At the r2SCAN+rVV10 level, LaGdSi2I2 in P3m1 shows a total DOS at the Fermi energy calculated with SOC of 0.30 per eV per atom.
According to DFT (r2SCAN), HfIrGe in P-62m has a total DOS at the Fermi energy calculated with SOC of 0.14 per eV per atom.
According to DFT (r2SCAN), Mg2Pd4GaSn in R-3m has a total DOS at the Fermi energy calculated with SOC of 0.29 per eV per atom.
At the DFT (r2SCAN) level, MgRuIr2 in P4/mmm shows a total DOS at the Fermi energy calculated with SOC of 0.65 per eV per atom and an E_coh (SOC) of 5.33 eV per atom.
At the DFT (r2SCAN) level, Sr6Ca3Ir in Cmcm shows a total DOS at the Fermi energy calculated with SOC of 0.84 per eV per atom.
According to DFT (r2SCAN), NiIr5 in Amm2 has a total DOS at the Fermi energy calculated with SOC of 1.06 per eV per atom and an E_coh (SOC) of 6.02 eV per atom.
At the DFT (r2SCAN) level, HfNiRhAl in F-43m shows a total DOS at the Fermi energy calculated with SOC of 0.34 per eV per atom and an E_coh (SOC) of 5.68 eV per atom.
At the DFT (r2SCAN) level, BaPdPb2Sn in I4mm shows a total DOS at the Fermi energy calculated with SOC of 0.35 per eV per atom.